Task: estimate the DFT-r2SCAN result for PbLaPaO2 (space group I4mm, no. 107).
Answer: O 2p projected DOS at the Fermi level (states/eV per O atom) 0.019

Task: estimate the DFT-HSE06 result for NaLaSn2(P2S6)2 (space group P1).
Answer: computed minimum vertical gap between the valence and conduction bands 3.09 eV and computed energy gap including spin-orbit interaction 2.84 eV